First-principles data

Within DFT (r2SCAN), SrPt$_2$SnSb (space group P2$_1$/m, no. 11) is found to have an energy above hull (E$_{hull}$) of 16 meV per atom, an atomization energy per atom of 4.67 eV atom⁻¹, a total DOS at the Fermi energy of 0.40 per eV per atom, a band value of the electronic specific heat coefficient of 4.70 mJ/(mol K²), a mass density of 10.32 g/cc and a formation energy E$_f$ calculated with spin–orbit coupling (SOC) of -0.852 eV atom⁻¹.
V$_6$ON$_5$ (space group I4/mmm, no. 139) (cell parameters taken from Nb$_6$ON$_5$) was studied in PBEsol+DMFT, where its coefficient of the T-linear term in the electronic heat capacity equals 54.05 mJ/(mol K²).
Within r2SCAN+rVV10, AgInBi$_2$ (space group P4/mmm, no. 123) is found to have an energy above hull (E$_{hull}$) of 155 meV per atom, an atomization energy per atom of 2.61 eV atom⁻¹, a total DOS at the Fermi energy of 0.38 per eV per atom, a band value of the electronic specific heat coefficient of 3.60 mJ/(mol K²), a mass density of 10.03 g/cc and a formation energy E$_f$ calculated with spin–orbit coupling (SOC) of 0.131 eV atom⁻¹.
Within r2SCAN, harmonic, Hf$_3$Si$_2$ (space group P4/mbm, no. 127) is found to have a lattice vibrational entropy (r2SCAN, T = 298 K) of 150.0 J/(mol K), a max. phonon frequency at q = 0 (r2SCAN, without NAC) of 418 cm⁻¹, a largest-magnitude imaginary frequency in the r2SCAN phonon spectrum (shown as negative, 0 if none) of 0 cm⁻¹, a min. optical phonon freq. at Γ (DFT-r2SCAN, neg. if imag.) of 101 cm⁻¹, a r²SCAN mean phonon frequency of 206 cm⁻¹ and a r2SCAN-calculated energy of zero-point motion of 38.3 meV per atom.
InAlTe3 (space group Cc) was studied in r2SCAN+rVV10, where its S$_{vib}$(50 K) equals 43.0 J/(mol K), its S$_{vib}$(100 K) equals 94.0 J/(mol K), its S$_{vib}$(200 K) equals 164.5 J/(mol K), its S$_{vib}$(298 K) equals 211.0 J/(mol K), its S$_{vib}$(600 K) equals 295.5 J/(mol K) and its S$_{vib}$(1000 K) equals 359.0 J/(mol K).
Within DFT (r2SCAN), double perovskite Eu$_2$MgIrO$_6$ is found to have an energy above hull (E$_{hull}$) of 0.0 meV per atom, an atomization energy per atom of 5.51 eV atom⁻¹, a total DOS at the Fermi energy of 0.76 per eV per atom, a band value of the electronic specific heat coefficient of 18.0 mJ/(mol K²), a mass density of 8.61 g/cc and a formation energy E$_f$ calculated with spin–orbit coupling (SOC) of -2.515 eV atom⁻¹.
Within r2SCAN+rVV10, Ba4AlBi8 (space group Pmm2) is found to have an energy above hull (E$_{hull}$) of 61 meV per atom, an atomization energy per atom of 3.23 eV atom⁻¹, a total DOS at the Fermi energy of 0.45 per eV per atom, a band value of the electronic specific heat coefficient of 13.9 mJ/(mol K²), a mass density of 8.09 g/cc and a formation energy E$_f$ calculated with spin–orbit coupling (SOC) of -0.705 eV atom⁻¹.
Rb$_2$Ba(CO$_3$)$_2$ (space group R-3m, no. 166) was studied in a learned potential, harmonic, at constant volume, without any electrons' part, on a structure that the potential relaxed and DFT didn't, where its MLIP harmonic C$_V$(298 K) equals 190 J/(mol K).
Within DFT (r2SCAN), CuBi is found to have a volume change on formation from the elements of -6.84 %, a formation energy relative to the pure elements of 16.32 kJ/mol, a decomposition energy (compound minus competing phases) of 16.4 kJ/mol, a modulus of elasticity of 28.6 GPa, a bulk modulus B of 36 GPa and a rigidity modulus of 10 GPa.
HfTa5Mn6 (space group Cmmm) was studied in DFT (r2SCAN), where its energy above hull (E$_{hull}$) equals 31 meV per atom, its atomization energy per atom equals 5.56 eV atom⁻¹, its total DOS at the Fermi energy equals 0.37 per eV per atom, its band value of the electronic specific heat coefficient equals 10.6 mJ/(mol K²), its mass density equals 13.67 g/cc and its formation energy E$_f$ calculated with spin–orbit coupling (SOC) equals -0.115 eV atom⁻¹.
Within PBEsol+DMFT, CrRh$_4$ (space group I4/m, no. 87) (+0.5% axial strain in the [100] direction) is found to have a coefficient of the T-linear term in the electronic heat capacity of 32.790 mJ/(mol K²).
Within DFT (r2SCAN), amorphous W$_{62}$N$_{38}$ (at.%) (remark: a learned potential made the glass) is found to have a D(E$_F$) of 0.41 per eV per atom and an unrenormalized Sommerfeld coefficient γ of 1.17 ×10⁻⁴ k_B/K per atom.
ZrVO$_4$ (space group P2/c, no. 13) was studied in r2SCAN+U, where its S$_{vib}$(50 K) equals 2.4 J/(mol K), its S$_{vib}$(100 K) equals 16.2 J/(mol K), its S$_{vib}$(200 K) equals 56.4 J/(mol K), its S$_{vib}$(298 K) equals 94.8 J/(mol K), its S$_{vib}$(600 K) equals 182.4 J/(mol K) and its S$_{vib}$(1000 K) equals 255.0 J/(mol K).
Within r2SCAN+U+rVV10, W2O3I4 (space group P2/m) is found to have an energy above hull (E$_{hull}$) of 57 meV per atom, a total DOS at the Fermi energy of 0.08 per eV per atom, a band value of the electronic specific heat coefficient of 1.71 mJ/(mol K²), a mass density of 6.44 g/cc and a DOS at E$_F$ with SOC of 0.10 per eV per atom.
CaLaMg2Au4 (space group P4/mmm) was studied in DFT (r2SCAN), where its energy above hull (E$_{hull}$) equals 67 meV per atom, its atomization energy per atom equals 3.59 eV atom⁻¹, its total DOS at the Fermi energy equals 0.58 per eV per atom, its band value of the electronic specific heat coefficient equals 11.04 mJ/(mol K²), its mass density equals 9.62 g/cc and its formation energy E$_f$ calculated with spin–orbit coupling (SOC) equals -0.707 eV atom⁻¹.
GaBF4 (space group Pnma) was studied in DFT (r2SCAN), where its S$_{vib}$(50 K) equals 39.6 J/(mol K), its S$_{vib}$(100 K) equals 82.8 J/(mol K), its S$_{vib}$(200 K) equals 139.2 J/(mol K), its S$_{vib}$(298 K) equals 180.0 J/(mol K), its S$_{vib}$(600 K) equals 265.8 J/(mol K) and its S$_{vib}$(1000 K) equals 336.6 J/(mol K).
B$_3$PAsSb (space group P3m1, no. 156) was studied in DFT (r2SCAN), where its standard entropy at 298.15 K equals 92.40 J/(mol K).
BaSrFe$_2$Co$_2$P$_4$ (space group C222, no. 21) (2:2 superlattice) was studied in PBEsol+DMFT, where its coefficient of the T-linear term in the electronic heat capacity equals 13.95 mJ/(mol K²).
La$_2$Zn (space group P4/mmm, no. 123) was studied in DFT (r2SCAN), where its energy above hull (E$_{hull}$) equals 10 meV per atom, its atomization energy per atom equals 3.34 eV atom⁻¹, its total DOS at the Fermi energy equals 0.93 per eV per atom, its band value of the electronic specific heat coefficient equals 6.60 mJ/(mol K²) and its mass density equals 6.24 g/cc.
C$_6$H$_6$CuN$_5$ (space group Pmmn, no. 59) was studied in r2SCAN+rVV10, where its S$_{vib}$(50 K) equals 47 J/(mol K), its S$_{vib}$(100 K) equals 119 J/(mol K), its S$_{vib}$(200 K) equals 234 J/(mol K), its S$_{vib}$(298 K) equals 319 J/(mol K), its S$_{vib}$(600 K) equals 508 J/(mol K) and its S$_{vib}$(1000 K) equals 679 J/(mol K).
Within DFT (r2SCAN), Pt$_2$P (space group Cmc2$_1$, no. 36) is found to have an energy above hull (E$_{hull}$) of 131 meV per atom, an atomization energy per atom of 5.27 eV atom⁻¹, a total DOS at the Fermi energy of 0.25 per eV per atom, a band value of the electronic specific heat coefficient of 1.74 mJ/(mol K²), a mass density of 15.16 g/cc and a formation energy E$_f$ calculated with spin–orbit coupling (SOC) of -0.321 eV atom⁻¹.
Pd2HfSn (space group P4/mmm) was studied in DFT (r2SCAN), where its energy above hull (E$_{hull}$) equals 132 meV per atom, its atomization energy per atom equals 5.09 eV atom⁻¹, its total DOS at the Fermi energy equals 0.23 per eV per atom, its band value of the electronic specific heat coefficient equals 2.16 mJ/(mol K²), its mass density equals 11.47 g/cc and its formation energy E$_f$ calculated with spin–orbit coupling (SOC) equals -0.628 eV atom⁻¹.
Within r2SCAN+rVV10, amorphous SiO$_2$–B$_2$O$_3$ (80.2 mol% SiO$_2$, 19.8 mol% B$_2$O$_3$) (remark: a learned potential made the glass) is found to have a S$_{vib}$(300 K) of 1.66 k_B per atom and a zero-point vibrational energy of 113 meV per atom.
Within DFT (r2SCAN), NbRuPtZn (space group I-4m2) is found to have an energy above hull (E$_{hull}$) of 12 meV per atom, an atomization energy per atom of 5.48 eV atom⁻¹, a total DOS at the Fermi energy of 0.34 per eV per atom, a band value of the electronic specific heat coefficient of 3.24 mJ/(mol K²), a mass density of 12.64 g/cc and a formation energy E$_f$ calculated with spin–orbit coupling (SOC) of -0.499 eV atom⁻¹.